Computed values

Sr2HfAlO6 (Fm-3m) | r2SCAN meta-GGA | density of states N(E) averaged over approximately E_F ± 0.2 eV 0.480 states/eV per atom
Mo2RhNi (I4/mmm), (100) surface, 3.7 Å film | r2SCAN meta-GGA | density of states N(E) averaged over approximately E_F ± 0.2 eV 1.074 states/eV per atom
Sc3Co2Al4 (P-6), spins ferromagnetic | TPSS | density of states N(E) averaged over approximately E_F ± 0.2 eV 0.581 states/eV per atom | spin polarization P close to the Fermi level -4.78 % | max. atomic spin moment m_s 0.575 μB
Ba2Cu2MnO2Se2 (I4/mmm, tetragonal) | r2SCAN meta-GGA | density of states N(E) averaged over approximately E_F ± 0.2 eV 0.080 states/eV per atom | spin polarization P close to the Fermi level -27.08 % | max. atomic spin moment m_s 4.420 μB
Al3Cu4 (I4/mmm) | MS-B86bl | density of states N(E) averaged over approximately E_F ± 0.2 eV 0.190 states/eV per atom
half-Heusler MgPtSb (F-43m), +0.5% biaxial strain in the (110) plane | r2SCAN meta-GGA | density of states N(E) averaged over approximately E_F ± 0.2 eV 0.393 states/eV per atom | average electron speed at the Fermi level 8.417 10⁵ m/s | elastic strain energy 0.506 meV/atom | average in-plane stress (tensile positive) 0.760 GPa
Sc6Al2CO (Fm-3m, cubic) | r2SCAN meta-GGA | density of states N(E) averaged over approximately E_F ± 0.2 eV 0.483 states/eV per atom
HfZrCu6 (11-20) (R-3, rhombohedral), t_film = 11.1 Å | r2SCAN+D3(BJ)-ATM | density of states N(E) averaged over approximately E_F ± 0.2 eV 0.452 states/eV per atom
beta-MgAgSb, under biaxial strain of +1.5% in the (100) plane | r2SCAN meta-GGA | density of states N(E) averaged over approximately E_F ± 0.2 eV 0.114 states/eV per atom | elastic strain energy 3.653 meV/atom | average in-plane stress (tensile positive) 1.628 GPa
WRu3 (P4/mmm, tetragonal) | rev-vdW-DF2 | density of states N(E) averaged over approximately E_F ± 0.2 eV 0.995 states/eV per atom | arithmetic mean of the Voigt and Reuss shear moduli 158.7 GPa | E_Hill 408.4 GPa | Poisson's ratio (Hill) 0.287 | polycrystalline longitudinal elastic wave velocity v_l 6.112 km/s | S-wave velocity of the polycrystalline material 3.343 km/s
PbZnSn2Sb4 (I-4), at 4.5 GPa | HSE06 hybrid DFT | density of states N(E) averaged over approximately E_F ± 0.2 eV 0.342 states/eV per atom
Sr2Cu (101) (I4/mcm, tetragonal), t_film = 5.1 Å | r2SCAN meta-GGA | density of states N(E) averaged over approximately E_F ± 0.2 eV 0.849 states/eV per atom
Sr2Pd4As3 (I-4m2, tetragonal) | vdW-DF3-opt1 | density of states N(E) averaged over approximately E_F ± 0.2 eV 0.466 states/eV per atom
Zr4V2C3 (P31m, trigonal) | optB88-vdW | density of states N(E) averaged over approximately E_F ± 0.2 eV 1.010 states/eV per atom
TaTiMoPd (P4mm, tetragonal) | optB88-vdW | density of states N(E) averaged over approximately E_F ± 0.2 eV 0.807 states/eV per atom | average electron speed at the Fermi level 3.458 10⁵ m/s
Mo2Co3Ag2 (R3m, rhombohedral) | r2SCAN meta-GGA | density of states N(E) averaged over approximately E_F ± 0.2 eV 0.664 states/eV per atom | spin polarization P close to the Fermi level -12.67 % | max. atomic spin moment m_s 2.054 μB